First-principles data

r²SCAN+rVV10 run on SrIr (R-3m) finished: magnetization M = 0.00 μ_B/atom